Simulation summary

[DFT-PBEsol] ZnAg2SiO4 (I-4): cell volume = 204.5 Å³, number of formula units Z = 2
[rev-vdW-DF2] Bi2Te3-type In2Te3: volume of the conventional unit cell (hexagonal axes) = 462.7 Å³, number of formula units Z = 3
[DFT-PBE] GeTiCSn (Pmm2): unit-cell volume = 79.78 Å³, number of formula units Z = 1
[DFT (LDA)] TaNbW2Si8 (P-1): unit cell volume (12 atoms) = 163.9 Å³
[HSEsol] Ni12LaB6 (Cmc21): volume of the conventional unit cell = 748.6 Å³, number of formula units Z = 4
[DFT (LDA)] Sr2HfTiO6 (I4/m): conventional cell volume = 245.5 Å³, number of atoms in the cell = 20
[DFT-PBE] MgZnO2 (Pmn21): unit-cell volume = 102.6 Å³, number of atoms in the cell = 8
[DFT-r2SCAN] Cu4Pt4Th3 (Immm): unit cell volume = 418.9 Å³, number of formula units Z = 2